DFT results

Task: estimate the r2SCAN result for 119Sn Mössbauer spectroscopy of SnFeNb6 (Pm-3, No. 200).
Answer: isomer shift against CaSnO3 or SnO2 (Sn) 1.46 mm/s, quadrupole splitting (Sn) -0.01 mm/s, field gradient Vzz (Sn) 0.133 ×10²¹ V/m² and field gradient's asymmetry (Sn) 0.05

Task: estimate the r²SCAN+rVV10 result for 119Sn Mössbauer spectroscopy of Bi2Sn2PtSe2 (C2/m, No. 12).
Answer: isomer shift against CaSnO3 or SnO2 (Sn) 2.51 mm/s, quadrupole splitting (Sn) 2.03 mm/s, field gradient Vzz (Sn) -24.0 ×10²¹ V/m² and field gradient's asymmetry (Sn) 0.33

Task: estimate the r2SCAN result for the 119Sn Mössbauer spectrum of MnCoSn4 (I4/m).
Answer: isomer shift against CaSnO3 or SnO2 (Sn) 2.16 mm/s, quadrupole splitting (Sn) 0.77 mm/s, field gradient Vzz (Sn) -9.26 ×10²¹ V/m² and field gradient's asymmetry (Sn) 0.15

Task: estimate the r²SCAN+rVV10 result for 119Sn Mössbauer spectroscopy of SnY4Se2 (Cmcm, No. 63).
Answer: isomer shift against CaSnO3 or SnO2 (Sn) 1.79 mm/s, quadrupole splitting (Sn) 1.14 mm/s, field gradient Vzz (Sn) -12.6 ×10²¹ V/m² and field gradient's asymmetry (Sn) 0.77

Q: What does r²SCAN+rVV10 give for 119Sn Mössbauer spectroscopy of Sn3PbTe4 (Pm-3m, No. 221)?
A: The isomer shift against CaSnO3 or SnO2 (Sn) is 3.52 mm/s, the quadrupole splitting (Sn) is 0.02 mm/s, the field gradient Vzz (Sn) is -0.197 ×10²¹ V/m² and the field gradient's asymmetry (Sn) is 0.00.

Task: estimate the r2SCAN result for 119Sn Mössbauer spectroscopy of SnRa2O4 (I4/mmm, No. 139).
Answer: isomer shift against CaSnO3 or SnO2 (Sn) 0.27 mm/s, quadrupole splitting (Sn) 1.02 mm/s, field gradient Vzz (Sn) -12.3 ×10²¹ V/m² and field gradient's asymmetry (Sn) 0.00

Task: estimate the r2SCAN result for 119Sn Mössbauer spectroscopy of Sn2Ag2Mg2La (R-3m, No. 166).
Answer: isomer shift against CaSnO3 or SnO2 (Sn) 1.90 mm/s, quadrupole splitting (Sn) -0.28 mm/s, field gradient Vzz (Sn) 3.37 ×10²¹ V/m² and field gradient's asymmetry (Sn) 0.00

Task: estimate the r2SCAN result for 119Sn Mössbauer spectroscopy of SnRh5LaP2 (P4/mmm, No. 123).
Answer: isomer shift against CaSnO3 or SnO2 (Sn) 1.47 mm/s, quadrupole splitting (Sn) 0.56 mm/s, field gradient Vzz (Sn) -6.80 ×10²¹ V/m² and field gradient's asymmetry (Sn) 0.00

Task: estimate the r2SCAN result for 119Sn Mössbauer spectroscopy of SnNi4Sc (F-43m, No. 216).
Answer: isomer shift against CaSnO3 or SnO2 (Sn) 1.50 mm/s and quadrupole splitting (Sn) 0.00 mm/s

Q: What does r2SCAN give for 119Sn Mössbauer spectroscopy of Sn2In2Ag5 (P-1, No. 2)?
A: The isomer shift against CaSnO3 or SnO2 (Sn) is 2.46 mm/s, the quadrupole splitting (Sn) is 0.70 mm/s, the field gradient Vzz (Sn) is -8.44 ×10²¹ V/m² and the field gradient's asymmetry (Sn) is 0.12.

Task: estimate the r2SCAN result for the 119Sn Mössbauer spectrum of Ni4SnAs3 (Imm2).
Answer: isomer shift against CaSnO3 or SnO2 (Sn) 1.96 mm/s, quadrupole splitting (Sn) -0.66 mm/s, field gradient Vzz (Sn) 7.07 ×10²¹ V/m² and field gradient's asymmetry (Sn) 0.89